DFT results

Co₂Fe₃V(PO₄)₆ (#1) was studied in r²SCAN+U, where its saturation magnetisation μ_0M_s equals 0.027 T. Within r²SCAN+rVV10, KNaMnSe₃ (#2) is found to have a saturation magnetisation μ_0M_s of 0.23 T and a P(E_F) of 100 %. Within r2SCAN, Ti₃NiAl₃Si₂ (#189) is found to have a saturation magnetisation μ_0M_s of 0.14 T and a P(E_F) of -9 %. Within r2SCAN, CrPtGa (#8) is found to have a saturation magnetisation μ_0M_s of 0.046 T and a P(E_F) of 19 %. Mn₃Co₃Si₂ (#160) was studied in r2SCAN, where its saturation magnetisation μ_0M_s equals 1.04 T and its P(E_F) equals 100 %. Within r²SCAN+U+rVV10, RbCu₂OsCl₈ (#2) is found to have a saturation magnetisation μ_0M_s of 0.12 T and a P(E_F) of -100 %. Cr₆MnFe (#123) was studied in r2SCAN, where its saturation magnetisation μ_0M_s equals 0.12 T and its P(E_F) equals -29 %. Within r2SCAN, La₂TaRh₃As₄ (#115) is found to have a saturation magnetisation μ_0M_s of 0.046 T and a P(E_F) of 26 %. Rb₄LaU₃Te₈ (#166) was studied in r²SCAN+rVV10, where its saturation magnetisation μ_0M_s equals 0.17 T. Within r2SCAN, CoCu (P3m1) is found to have a saturation magnetisation μ_0M_s of 0.95 T and a P(E_F) of -46 %. Ba₄Sr₃Au (#123) was studied in r2SCAN, where its saturation magnetisation μ_0M_s equals 0.016 T and its P(E_F) equals -2 %. NaLi₂MnH₆ (#146) was studied in r2SCAN, where its saturation magnetisation μ_0M_s equals 0.26 T. Within r2SCAN, Sr4Ti4O11 (Amm2) is found to have a saturation magnetisation μ_0M_s of 0.092 T and a P(E_F) of 62 %. (NH₄)₂CuBr₄·2H₂O (#136) was studied in r²SCAN+rVV10, where its saturation magnetisation μ_0M_s equals 0.046 T.